Simulation summary

| formula | space group | case | method | surface ionization potential [eV] |
|---|---|---|---|---|
| TlBO2(100) | P41 | - | DFT (r2SCAN) | 5.9 |
| ZnIn2Te3Se | P1 | (001) surface, ending in half a plane of In over 2 Te, from the bulk band edges | r2SCAN+rVV10 | 5.1 |